triclinic Rb₂Co[B₆O₇(OH)₆]₂·4H₂O (No. 2) / r2SCAN+U / net magnetic moment: 0.05 μB/atom
tetragonal GdInAl₂ intermetallic (No. 123) / PBEsol+SOC / net magnetic moment: 1.72 μB/atom
triclinic zinc nickel oxide (ZnNi₉O₁₀) (No. 2) / r2SCAN+U / net magnetic moment: 0.10 μB/atom
hexagonal potassium tantalum telluride (KTa₃Te₃) (No. 176) / r2SCAN+rVV10 / net magnetic moment: 0.00 μB/atom
monoclinic rubidium plutonium zirconium selenide (Rb₃Pu₂ZrSe₆) (No. 12) / r2SCAN+rVV10 / net magnetic moment: 0.92 μB/atom
monoclinic potassium actinium uranium selenide (K₂AcUSe₄) (No. 10) / r2SCAN+rVV10 / net magnetic moment: 0.38 μB/atom
orthorhombic W₃Cr₁₃ intermetallic (No. 38) / r2SCAN / net magnetic moment: 0.01 μB/atom
MgTi11O20 (Pm) / r2SCAN+U / net magnetic moment: 0.03 μB/atom
tetragonal potassium copper palladium fluoride (K₃Cu₂PdF₉) (No. 123) / r2SCAN+U / net magnetic moment: 0.00 μB/atom
orthorhombic Co₅Cu₇ intermetallic (No. 65) / r2SCAN / net magnetic moment: 0.77 μB/atom
tetragonal uranium manganese silicide (U₂Mn₃Si₅) (No. 128) / r2SCAN / net magnetic moment: 0.00 μB/atom
orthorhombic manganese vanadium oxide (Mn₃V₂O₈) (No. 64) / r2SCAN+U (remark: the magnetic order is undecided) / net magnetic moment: 0.38 μB/atom
hexagonal ordered NpBr₁.₅Cl₁.₅ (No. 174) / r2SCAN+rVV10 / net magnetic moment: 0.00 μB/atom
monoclinic gold molybdenum oxide (Au₄MoO₄) (No. 13) / r2SCAN / net magnetic moment: 0.00 μB/atom
monoclinic strontium magnesium zinc oxide (Sr₂MgZn₂O₅) (No. 12) / r2SCAN / net magnetic moment: 0.00 μB/atom
Zr2FeCo (P4/mmm) / r2SCAN / net magnetic moment: 0.32 μB/atom